BaSr2Si3N6 (space group P21/c) was studied in G₀W₀@r2SCAN, where its calculated band gap by G0W0 equals 4.63 eV.
BaAl2Sb2O7 (space group R32) was studied in G₀W₀@r2SCAN, where its calculated band gap by G0W0 equals 5.62 eV.
Within G₀W₀@r2SCAN, Cd2Sb2O7 (space group Fd-3m) is found to have a calculated band gap by G0W0 of 2.66 eV.